Within r²SCAN+U, Al1 B1 O5 V1 (space group Pmma, No. 51) is found to have a unit-cell volume of 166.2 Å³, a number of atoms in the cell of 16 and a volume per atom of 10.39 Å³. Within r²SCAN+rVV10, TbInZrS5 (space group P4/nmm) is found to have a unit-cell volume of 445.9 Å³, a number of formula units Z of 2 and a volume per atom of 27.87 Å³. Be1 Ge1 Li2 S4 (space group Pna2_1, No. 33) was studied in r2SCAN, where its unit-cell volume (Z = 4) equals 590.4 Å³. Li2 Lu2 Pd2 Si1 Sn1 (space group R3m, No. 160) was studied in PET-OMat-S (machine-learned potential), where its unit-cell volume (hexagonal axes) equals 415.0 Å³, its number of formula units Z equals 3 and its volume per atom equals 17.29 Å³. Within PBEsol, Ba2TiSi2O8 (space group P4bm) is found to have a unit-cell volume (Z = 2) of 376.7 Å³. Within r²SCAN+rVV10, Au1 Br1 I2 (space group P-1, No. 2) is found to have a unit-cell volume of 276.7 Å³ and a number of atoms in the cell of 8. Within PBE, Nb1 P1 (space group I4_1md, No. 109) is found to have a unit-cell volume (8 atoms) of 127.8 Å³. Within r²SCAN+D3(BJ), Bi1 Te1 (space group Fm-3m, No. 225) is found to have a unit-cell volume of 265.0 Å³ and a number of formula units Z of 4. Al4GaSb4As (space group Imm2) was studied in PET-MAD-S 1.6 (machine-learned potential), where its unit-cell volume equals 560.2 Å³, its number of formula units Z equals 2 and its volume per atom equals 28.01 Å³. Within PBE, Mn2 Se1 Te1 (space group P4/mmm, No. 123) (remark: not the ground state) is found to have a unit-cell volume of 87.48 Å³ and a number of formula units Z of 1. Within HISS, Al8 Cu1 (space group I4/mmm, No. 139) is found to have a unit-cell volume (18 atoms) of 280.6 Å³. Within revTPSS, Ga2 P1 Sb1 (space group R3m, No. 160) is found to have a unit-cell volume (hexagonal axes) of 293.1 Å³ and a number of atoms in the cell of 12. Ge1 In1 N3 Zn1 (space group P2_1, No. 4) was studied in r2SCAN, where its unit-cell volume (24 atoms) equals 304.1 Å³. Within EAM (force field), Mo3 Ta5 (space group Pmm2, No. 25) is found to have a unit-cell volume (Z = 1) of 135.8 Å³. Mo2 Ni3 Si3 Tc1 (space group Pnma, No. 62) was studied in r2SCAN, where its unit-cell volume equals 446.4 Å³ and its number of atoms in the cell equals 36. Ni1 Zn3 (space group I4/mmm, No. 139) was studied in r2SCAN, where its unit-cell volume (8 atoms) equals 100.9 Å³ and its volume per atom equals 12.61 Å³.